{"compound": "C33H20", "space_group": "I-4", "method": "r2SCAN+rVV10 shifted to the HSE06 gap", "refractive index perpendicular to the c axis at 589 nm": 1.94, "index of refraction along c at a wavelength of 589 nm": 1.89}
{"compound": "InCsTe", "space_group": "Pnma", "method": "r2SCAN+rVV10", "bulk elastic modulus [GPa]": 16}
{"compound": "SnHfSi2O7", "space_group": "C2", "method": "r2SCAN", "electron polaron coupling constant α": 4.53, "conduction-band polaron binding energy [meV]": 242, "Fröhlich coupling constant α for holes": 6.72, "average ħω_LO [meV]": 50}
{"compound": "Cu5ZnGaAl2", "space_group": "Cmc21", "method": "r2SCAN", "3d orbital population per Cu atom (occupied states)": 9.7, "occupied Cu 3d band centre relative to E_F [eV]": -3.75, "3d orbital population per Zn atom (occupied states)": 10, "occupied Zn 3d band centre relative to E_F [eV]": -7.85, "4s orbital population per Ga atom (occupied states)": 1.4, "occupied Ga 4s band centre relative to E_F [eV]": -6.53}
{"compound": "PtCoNbSi2", "space_group": "I-4m2", "method": "HSE12", "remark": "doubtful: the cells may be in different spin or electronic states, so their differences needn't come from the stated change; without LO-TO splitting", "maximum zone-center phonon frequency (no LO-TO splitting) [cm-1]": 595}
{"compound": "CdAg2SiSe2S2", "space_group": "C2", "system": "at 300 K", "method": "r2SCAN", "median free path ℓ of the phonons that carry heat [nm]": 10, "median v_g (heat carriers) [km s⁻¹]": 1.5, "median phonon scattering time for heat-carrying modes [ps]": 7.1}
{"compound": "InZr2As", "space_group": "R3m", "method": "AM05", "volume [Å³ per atom]": 22.0}
{"compound": "Pd2La2O3N", "space_group": "Fmmm", "system": "on the lattice of La2Ni2O3N", "method": "MACE-MPA-0 (machine-learned potential)", "minimum optical phonon frequency ω_min at the Γ point (imaginary modes negative) [cm-1]": -227.7}